First-principles data

CuTiSe2 [P-3m1] | PBE | largest atomic moment 0.42 μB | magnetisation 0.09 T | size of the spin polarisation at Fermi level 21 %